| formula | symmetry | method | result |
|---|---|---|---|
| Au4Sb | Imma | DFT (r2SCAN) | energy above hull 136 meV/atom; cohesive energy 3.13 eV/atom; states at Fermi level 0.30 per eV per atom; unenhanced Sommerfeld coefficient 3.55 mJ/(mol K²); density 15.57 g/cm³; formation energy with spin-orbit coupling 0.132 eV/atom |
| B6V2Y | P6/mmm | DFT (r2SCAN) | energy above hull 172 meV/atom; cohesive energy 6.23 eV/atom; states at Fermi level 0.27 per eV per atom; unenhanced Sommerfeld coefficient 5.85 mJ/(mol K²); density 5.04 g/cm³ |
| Ba6FNPb2 | Fm-3m | r²SCAN+rVV10 | energy above hull 0.0 meV/atom; cohesive energy 3.85 eV/atom; states at Fermi level 0.02 per eV per atom; unenhanced Sommerfeld coefficient 0.5 mJ/(mol K²); density 6.30 g/cm³; formation energy with spin-orbit coupling -1.333 eV/atom |
| GaRu4V3 | Pmmm | DFT (r2SCAN) | energy above hull 42 meV/atom; cohesive energy 5.65 eV/atom; states at Fermi level 0.82 per eV per atom; unenhanced Sommerfeld coefficient 15.36 mJ/(mol K²); density 9.73 g/cm³ |
| Co3Ir4Ni2 | C2/m | DFT (r2SCAN) | energy above hull 66 meV/atom; cohesive energy 5.72 eV/atom; states at Fermi level 0.95 per eV per atom; unenhanced Sommerfeld coefficient 20.07 mJ/(mol K²); density 15.62 g/cm³; formation energy with spin-orbit coupling 0.044 eV/atom |
| AlHf2Zr3 | Pmc21 | DFT (r2SCAN) | energy above hull 84 meV/atom; cohesive energy 5.69 eV/atom; states at Fermi level 0.99 per eV per atom; unenhanced Sommerfeld coefficient 13.98 mJ/(mol K²); density 8.35 g/cm³; formation energy with spin-orbit coupling -0.130 eV/atom |
| AuIrTa2 | P4/mmm | DFT (r2SCAN) | energy above hull 69 meV/atom; cohesive energy 6.98 eV/atom; states at Fermi level 0.71 per eV per atom; unenhanced Sommerfeld coefficient 6.68 mJ/(mol K²); density 18.84 g/cm³; formation energy with spin-orbit coupling -0.387 eV/atom |
| TiVW2 | Immm | DFT (r2SCAN) | energy above hull 41 meV/atom; cohesive energy 6.35 eV/atom; states at Fermi level 0.97 per eV per atom; unenhanced Sommerfeld coefficient 9.12 mJ/(mol K²); density 12.59 g/cm³; formation energy with spin-orbit coupling -0.021 eV/atom |
| BaNi4Sn12 | Im-3 | DFT (r2SCAN) | energy above hull 43 meV/atom; cohesive energy 3.69 eV/atom; states at Fermi level 0.45 per eV per atom; unenhanced Sommerfeld coefficient 18.2 mJ/(mol K²); density 7.52 g/cm³; formation energy with spin-orbit coupling -0.177 eV/atom |
| FeSiV | Pnma | DFT (r2SCAN) | energy above hull 18 meV/atom; cohesive energy 5.09 eV/atom; states at Fermi level 0.52 per eV per atom; unenhanced Sommerfeld coefficient 3.66 mJ/(mol K²); density 6.03 g/cm³ |
| AsBrCu | R-3m | r²SCAN+rVV10 | energy above hull 0.0 meV/atom; cohesive energy 3.15 eV/atom; states at Fermi level 0.03 per eV per atom; unenhanced Sommerfeld coefficient 0.24 mJ/(mol K²); density 5.29 g/cm³ |
| AlCa2Mg | P4/mmm | DFT (r2SCAN) | energy above hull 49 meV/atom; cohesive energy 2.52 eV/atom; states at Fermi level 0.51 per eV per atom; unenhanced Sommerfeld coefficient 4.76 mJ/(mol K²); density 1.96 g/cm³ |